DFT results

Compound	Symmetry	Method	Result
elpasolite Cs2NaLaCl6	Fm-3m	r2SCAN+rVV10	highest NQR line (Cl) 1.26 MHz
Ag1 Ga2 Nb1	P4/mmm	r2SCAN meta-GGA	highest NQR line (Ga) 20.0 MHz